At the r2SCAN meta-GGA level, AcPtAl2Ge (space group I4mm) shows a nearest neighbours (Pt–Al) of 2.48 Å, a nearest neighbours (Pt–Ge) of 2.57 Å and a nearest neighbours (Ac–Ge) of 3.24 Å.
According to r2SCAN meta-GGA, orthorhombic SrPtGa4 (space group Cmcm) has a nearest neighbours (Pt–Ga) of 2.47 Å, a nearest neighbours (Ga–Ga) of 2.67 Å and a nearest neighbours (Sr–Ga) of 3.02 Å.
According to r2SCAN meta-GGA, orthorhombic La4Cu3Au (space group Pmm2) has a nearest neighbours (Cu–Cu) of 2.75 Å, a nearest neighbours (Cu–Au) of 2.87 Å, a nearest neighbours (La–Cu) of 2.96 Å and a nearest neighbours (La–Au) of 3.14 Å.
According to r2SCAN meta-GGA, monoclinic RbTl2TaF8 (space group P2/m) has a nearest neighbours (Ta–F) of 1.90 Å, a nearest neighbours (Tl–F) of 2.44 Å and a nearest neighbours (Rb–F) of 2.80 Å.
According to r2SCAN+rVV10, monoclinic ScTa2S6 (space group C2/m) has a nearest neighbours (Ta–S) of 2.37 Å and a nearest neighbours (Sc–S) of 2.54 Å.
According to r2SCAN+U+rVV10, monoclinic CdNiCl4 (space group C2/m) has a nearest neighbours (Ni–Cl) of 2.42 Å and a nearest neighbours (Cd–Cl) of 2.61 Å.
According to r2SCAN meta-GGA, tetragonal Sc4Ru3Ag (space group P4/mmm) has a nearest neighbours (Sc–Ru) of 2.76 Å and a nearest neighbours (Sc–Ag) of 2.85 Å.
According to r2SCAN+U, trigonal TlNiPuCl6 (space group P-31c) has a nearest neighbours (Ni–Cl) of 2.44 Å, a nearest neighbours (Pu–Cl) of 2.74 Å and a nearest neighbours (Tl–Cl) of 3.21 Å.
At the r2SCAN+rVV10 level, monoclinic Ba4PSe2Br (space group P2/m) shows a nearest neighbours (Ba–P) of 3.20 Å, a nearest neighbours (Ba–Se) of 3.23 Å and a nearest neighbours (Ba–Br) of 3.35 Å.
At the r2SCAN meta-GGA level, monoclinic YAl3N4 (space group Cm) shows a nearest neighbours (Al–N) of 1.85 Å and a nearest neighbours (Y–N) of 2.12 Å.
At the r2SCAN meta-GGA level, cubic BaGd2O4 (space group Fd-3m) shows a nearest neighbours (Gd–O) of 2.34 Å and a nearest neighbours (Ba–O) of 2.53 Å.
At the r2SCAN meta-GGA level, monoclinic Sr3CaHf4O12 (space group Pm) shows a nearest neighbours (Hf–O) of 2.07 Å, a nearest neighbours (Ca–O) of 2.39 Å and a nearest neighbours (Sr–O) of 2.50 Å.
At the r2SCAN+U level, tetragonal CuRh2O6 (space group P4_2/mnm) shows a nearest neighbours (Rh–O) of 1.92 Å and a nearest neighbours (Cu–O) of 1.95 Å.
According to r2SCAN+rVV10, PdAsTe4 (space group P2/m) has a nearest neighbours (Pd–Te) of 2.70 Å and a nearest neighbours (As–Te) of 2.80 Å.
According to r2SCAN meta-GGA, cubic LiAlCr4S8 (space group F-43m) has a nearest neighbours (Al–S) of 2.29 Å, a nearest neighbours (Cr–S) of 2.36 Å and a nearest neighbours (Li–S) of 2.36 Å.
At the r2SCAN meta-GGA level, orthorhombic K2Sb(SO4)F3 (space group P2_12_12_1) shows a nearest neighbours (S–O) of 1.46 Å, a nearest neighbours (Sb–F) of 1.96 Å, a nearest neighbours (K–O) of 2.66 Å and a nearest neighbours (K–F) of 2.67 Å.